Simulation summary

monoclinic KCuTiSe3 (potassium copper titanium selenide) (space group P2_1/m) / r²SCAN / unsigned quadrupole coupling constant (QCC) of Cu 7.74 MHz / position of the highest-frequency peak in the copper NQR spectrum 3.91 MHz / electric field gradient Vzz at Ti -2.54 ×10²¹ V/m² / EFG asymmetry parameter η at the Ti site 0.22 / unsigned quadrupole coupling constant (QCC) of Ti 15.2 MHz / position of the highest-frequency peak in the titanium NQR spectrum 3.24 MHz
triclinic CsHg2VCl8 (cesium mercury vanadium chloride) (space group P-1) / r²SCAN+rVV10 / unsigned quadrupole coupling constant (QCC) of V 8.94 MHz / position of the highest-frequency peak in the vanadium NQR spectrum 1.87 MHz
triclinic K2CrMoN4 (potassium chromium molybdenum nitride) (space group P1) / r²SCAN / unsigned quadrupole coupling constant (QCC) of Mo 0.363 MHz / position of the highest-frequency peak in the molybdenum NQR spectrum 0.107 MHz
orthorhombic LuO(IO3) (space group Pca2_1) / r²SCAN+rVV10 / unsigned quadrupole coupling constant (QCC) of I 964 MHz / position of the highest-frequency peak in the iodine NQR spectrum 288 MHz
tetragonal NaGa2I3 (sodium gallium iodide) (space group I4/mmm) / r²SCAN+rVV10 / unsigned quadrupole coupling constant (QCC) of Ga 3.24 MHz / position of the highest-frequency peak in the gallium NQR spectrum 1.62 MHz
tetragonal Na2CaBiH (sodium calcium bismuth hydride) (space group P4/mmm) / r²SCAN / unsigned quadrupole coupling constant (QCC) of Ca 1.90 MHz / position of the highest-frequency peak in the calcium NQR spectrum 0.408 MHz / electric field gradient Vzz at Bi 15.5 ×10²¹ V/m² / EFG asymmetry parameter η at the Bi site 0.00 / unsigned quadrupole coupling constant (QCC) of Bi 158 MHz / position of the highest-frequency peak in the bismuth NQR spectrum 26.4 MHz
K2Cr3Cl2F6 (space group P21/c) / r²SCAN+U / unsigned quadrupole coupling constant (QCC) of Cl 9.59 MHz / position of the highest-frequency peak in the chlorine NQR spectrum 5.27 MHz
hexagonal LaCuZn intermetallic (space group P-6m2) / r²SCAN / unsigned quadrupole coupling constant (QCC) of Cu 41.6 MHz / position of the highest-frequency peak in the copper NQR spectrum 20.8 MHz / electric field gradient Vzz at Zn 8.30 ×10²¹ V/m² / EFG asymmetry parameter η at the Zn site 0.00 / unsigned quadrupole coupling constant (QCC) of Zn 24.5 MHz / position of the highest-frequency peak in the zinc NQR spectrum 7.34 MHz